First-principles data

With r²SCAN, we obtain for CaAlSbO4 (Pnma, orthorhombic) a unit-cell volume of 386.7 Å³ and a number of atoms in the cell of 28.

Calculations on γ-nitrogen (N) with HSE06+D3 (remark: doubtful: two programs disagree under rev-vdW-DF2) yield a volume of the unit cell of 84.11 Å³ and a number of atoms in the cell of 4.

Calculations on Ta2MoZn (P4/mmm, tetragonal) with GGA-PBEsol yield a cell volume (Z = 1) of 64.03 Å³.

Calculations on PtCo3 (Pm-3m) with rSCAN yield a unit cell volume of 48.58 Å³, a number of formula units Z of 1 and a volume per atom of 12.14 Å³.

With TM, we obtain for spinel tin(IV) nitride (Fd-3m, cubic) a unit cell volume (56 atoms) of 741.2 Å³.

Calculations on Ca2Au2Pb (P4/mbm, tetragonal) with MACE-MPA-0 (machine-learned potential) yield a cell volume V of 256.8 Å³ and a number of formula units Z of 2.

Calculations on Ge4SSe2Te (Pmm2, orthorhombic) with GGA-PBEsol yield a cell volume V of 178.9 Å³ and a number of formula units Z of 1.

With HSE, we obtain for K2AuAgO4 (Amm2, orthorhombic) a unit-cell volume (16 atoms) of 312.0 Å³.

Calculations on 2H-barium nickel trioxide (P63/mmc, hexagonal) with r2SCAN+U yield a cell volume V of 132.1 Å³ and a number of formula units Z of 2.

With r²SCAN, we obtain for La2Mg4RhCu (Amm2, orthorhombic) a unit-cell volume of 371.5 Å³ and a number of atoms in the cell of 16.

With r2SCAN+D4, we obtain for sulphur (P3221, trigonal) a unit cell volume (9 atoms) of 219.0 Å³ and a volume per atom of 24.33 Å³.

With r2SCAN+U, we obtain for K4CuMg3F12 (I4/mmm, tetragonal) a unit-cell volume of 510.0 Å³ and a number of formula units Z of 2.